{"compound": "AgRhF7", "space_group": "Pnma", "method": "r²SCAN", "per-atom electron population of the occupied Ag(4d) states": 9.3, "centre of gravity of the occupied Ag 4d states with respect to the top of the valence band [eV]": -2.16, "per-atom electron population of the occupied Rh(4d) states": 6.3, "centre of gravity of the occupied Rh 4d states with respect to the top of the valence band [eV]": -4.74, "per-atom electron population of the occupied F(2p) states": 5.5, "centre of gravity of the occupied F 2p states with respect to the top of the valence band [eV]": -3.41}
{"compound": "tetragonal LaRuPdSi₂", "space_group": "#119", "method": "r²SCAN", "volume-normalized absorption cross section of a small nanosphere in water (400–700 nm) [μm²/μm³]": 18, "volume-normalized absorption cross section of a small nanosphere in water (700–1350 nm) [μm²/μm³]": 6.6}
{"compound": "tetragonal CoAuAl₂", "space_group": "#123", "method": "r²SCAN", "per-atom electron population of the occupied Co(3d) states": 8.0, "occupied Co 3d band centre relative to EF [eV]": -2.42, "per-atom electron population of the occupied Au(5d) states": 9.6, "occupied Au 5d band centre relative to EF [eV]": -6.23, "per-atom electron population of the occupied Al(3p) states": 2.4, "occupied Al 3p band centre relative to EF [eV]": -4.89}
{"compound": "orthorhombic Ba₂PN₃", "space_group": "#64", "method": "r²SCAN", "band gap Eg neglecting spin-orbit coupling (r2SCAN) [eV]": 1.79}
{"compound": "Gd2AuAl6Si4", "space_group": "R-3m", "method": "r²SCAN", "imaginary part of the interband dielectric function at 0.5 eV": 16, "imaginary part of the interband dielectric function at 0.75 eV": 19, "imaginary part of the interband dielectric function at 1 eV": 14, "imaginary part of the interband dielectric function at 1.25 eV": 14, "imaginary part of the interband dielectric function at 1.5 eV": 17, "imaginary part of the interband dielectric function at 2 eV": 19}
{"compound": "cubic PtBe₅", "space_group": "#216", "method": "r²SCAN", "longitudinal e_max [C/m2]": 0.20, "maximum longitudinal piezoelectric coefficient d33* [pC/N]": 0.6, "largest shear piezoelectric modulus d [pC/N]": 1.0, "absolute hydrostatic piezoelectric constant dh [pC/N]": 0.0, "maximum longitudinal g coefficient [mV m/N]": 2.1, "largest electromechanical coupling k_t² [%]": 0.0}
{"compound": "(101̄0)-oriented hexagonal iron tetraboride surface", "space_group": "#194", "system": "slab thickness = 4.9 Å", "experimental value": "bulk FeB4 (phase not stated): band gap = 0 eV (a metal, no gap)", "method": "PBEsol", "calculated bandgap [eV]": 0.00}
{"compound": "wurtzite magnesium monosulfide", "space_group": "#186", "experimental value": "MgS (NaCl type, Fm-3m): zone-centre LO phonon = 430 cm⁻¹", "method": "r²SCAN", "highest polar LO phonon frequency [1/cm]": 436}